Calculated properties

## PbFe₂Ba₃Se₉ [P3̄m1]
DFT (PBEsol) results
speed of sound (shear waves, polycrystal): 0.959 km s⁻¹
Debye temperature from elastic wave velocities: 108.4 K

## AgZr₂C [Cmcm]
DFT (r2SCAN) results
interband imaginary permittivity ε″ at 3 eV: 9.9
interband imaginary permittivity ε″ at 5 eV: 8.8

## spinel ZnGa2O4 [Fd-3m], (100) surface
r2SCAN+U results
valence band maximum below the vacuum level: 6.3 eV

## PtNi₃Ta₄B₄ [Pm]
DFT (r2SCAN) results
total magnetic moment per atom: 0.0 μ_B/atom

## SnPbMg₂Li₄ [P4̄m2]
DFT (r2SCAN) results
distance between nearest lithium atoms: 2.94 Å
shortest Li–Mg distance: 2.94 Å
shortest Mg–Sn distance: 2.94 Å
shortest Li–Pb distance: 2.96 Å

## HgCuTl₂Br₆ [C2/m]
r2SCAN+U+rVV10 results
EFG Vzz (Tl): -3.18 ×10²¹ V/m²
(Vxx − Vyy)/Vzz at the Tl site: 0.03
EFG Vzz (Cu): -7.94 ×10²¹ V/m²
(Vxx − Vyy)/Vzz at the Cu site: 0.02
unsigned quadrupole coupling constant (QCC) of Cu: 42.2 MHz
highest ν_NQR(Cu): 21.1 MHz

## GaW₂C [P6₃/mmc]
DFT (PBEsol) results
lowest zone-centre optic mode frequency (negative when imaginary): 59.69 1/cm

## chalcopyrite GaInSb₂
r2SCAN+rVV10 results
electron effective mass in the ab plane: 0.024 m_e
electron mass parallel to the c-axis: 0.023 m_e
experimental value: Ga0.5In0.5Sb (alloy, F-43m): electron mass = 0.039 m_e (polycrystal, 1e+18 carriers per cm³, 300 K, n-type), electron mass = 0.05 m_e (polycrystal, 4.3e+18 carriers per cm³, 300 K, n-type, infrared reflectivity)

## Sn₂In₅Mg [Pbam]
DFT (r2SCAN) results
width of the energy range where the principal components of Re ε differ in sign: 0.00 eV
mean imaginary part of the interband dielectric function from 800 to 2500 nm: 80

## monolayer PdSe2 on TaS2
r2SCAN+rVV10 with HSE06 band edges results
remark: this method failed a lab check: a barrier's change between two contacts, against spectra
electron Schottky barrier: 1.783 eV
hole Schottky barrier: 0.462 eV

## TaGe2 [P6222], dilute Ga solute
DFT (r2SCAN) results
remark: it replaces Ge
solution enthalpy at the solid solubility limit: -0.22 eV
solute relaxation volume: -0.1 Å³ per solute atom

## ZrHSeCl [R3m]
r2SCAN+rVV10 results
unsigned quadrupole coupling constant (QCC) of H: 0.047 MHz
highest ν_NQR(H): 0.036 MHz
EFG Vzz (Se): -2.76 ×10²¹ V/m²
(Vxx − Vyy)/Vzz at the Se site: 0.00
EFG Vzz (Cl): 1.28 ×10²¹ V/m²
(Vxx − Vyy)/Vzz at the Cl site: 0.00

## Cd₃SSe₂ [I4̄m2]
DFT (r2SCAN) results
theoretical smallest direct gap: 1.160 eV

## RuNaFr₂F₆ [Fm3̄m]
r2SCAN with spin–orbit coupling results
total spin magnetisation (μ₀M_spin): 0.07 T

## amorphous Sc0.9Hf0.1O1.55 on InP
dielectric-dependent PBE0 results
remark: a learned potential made the glass; this method failed its lab check
theoretical band-gap energy of the gate insulator: 5.847 eV

## CrBa₂H₆ [Fm3̄m]
DFT (r2SCAN) results
μ_Cr: 2.20 μB